DFT results

formula	space group	case	method	remark	calculated energy band gap [eV]
Kurrol's salt KPO$_3$	-	-	r²SCAN	-	5.89
Ca$_2$CuInS$_4$	No. 121	-	LDA	-	0.91
Ni$_4$Pd$_3$Pt$_2$	No. 12	-	HSE	-	0.00
MnCrF$_4$	No. 14	-	HSE	-	3.60
C9H20LiN3O2S	P-1	-	HSE	-	5.20
InSc$_2$Al$_4$N$_7$	No. 160	(0001)-plane biaxial strain: -2%	GW (G₀W₀@HSE06)	-	2.92
Mg$_2$ZnAs$_2$	No. 72	uniaxial strain ∥ [001]: +1.5%	revPBE0	doubtful: the gap is so narrow that the bands may be crossed or inverted	0.11
PbSnSeTe	No. 160	-	PBEsol+SOC	doubtful: the gap is so narrow that the bands may be crossed or inverted	0.05